Computed values

With r2SCAN meta-GGA, we obtain for HgCu2SiSe2S2 (100) in #5 (a half layer of Cu termination above Se) an isotropic surface stress f (tensile positive) of 0.1 N/m. Calculations on the (100) surface of NbRh in P2/m (ending in half a plane of Rh over NbRh) with r2SCAN meta-GGA yield an isotropic surface stress f (tensile positive) of 2.4 N/m. Calculations on Zn2CoLa (001) in #63 (Zn termination above LaCo) with r2SCAN meta-GGA yield an isotropic surface stress f (tensile positive) of 0.7 N/m. With r2SCAN meta-GGA, we obtain for the (111) surface of ScRu3C in Pm-3m (ending in half a plane of C over ScRu3) an isotropic surface stress f (tensile positive) of 2.0 N/m. With r2SCAN+rVV10, we obtain for the (041) surface of NpI3 in Cmcm (ending in I over I, I, Np and I) an isotropic surface stress f (tensile positive) of 0.2 N/m. Calculations on orthorhombic RuZrP (100) (Zr termination above Ru) with r2SCAN meta-GGA yield an isotropic surface stress f (tensile positive) of -0.4 N/m. Calculations on Ga2AuTi (111) in #123 (Ga2AuTi termination above Ga2AuTi) with r2SCAN meta-GGA yield an isotropic surface stress f (tensile positive) of 3.1 N/m. Calculations on IrBa2O4 (101) in #142 (O termination above BaO and Ir) with r2SCAN meta-GGA yield an isotropic surface stress f (tensile positive) of 0.0 N/m. With r2SCAN+rVV10, we obtain for Ca2SbF (010) in #64 (F termination above Ca) an isotropic surface stress f (tensile positive) of 0.0 N/m. With r2SCAN meta-GGA, we obtain for In2Y6C (111) in #225 (Y3In termination above C) an isotropic surface stress f (tensile positive) of 1.1 N/m. With r2SCAN meta-GGA, we obtain for MnLaSiN (101) in #129 (La termination above Mn) an isotropic surface stress f (tensile positive) of 0.3 N/m. Calculations on Hf2ON2 (101) in #139 (N termination above Hf) with r2SCAN meta-GGA yield an isotropic surface stress f (tensile positive) of 2.1 N/m.